Ba5SrO6 in C2/m
functional: r2SCAN
λ (r2SCAN, electron doping of 0.1 e/atom): 0.32
ω_log (r2SCAN, electron doping of 0.1 e/atom): 19.7 meV
anisotropic T_c at a doping of 0.1 electrons per atom (r2SCAN): 0.2 K
r2SCAN superconducting transition temperature at a doping of 0.1 electrons per atom: 0.2 K